* βII-FeLi<sub>2</sub>SiO<sub>4</sub>: PBE+U (remark: other calculations of this phase find no net moment) total magnetic moment 4.0 μB per formula unit
* Ru<sub>2</sub>Ni<sub>6</sub>Pa<sub>2</sub>P (Amm2): r²SCAN total spin moment 0.00 μB/formula unit
* PbBaCl<sub>4</sub> (P2<sub>1</sub>/m): r²SCAN+rVV10 net magnetic moment per f.u. 0.00 μ_B
* BeNi<sub>3</sub> (Pm-3m): r²SCAN magnetic moment 1.43 μB/formula unit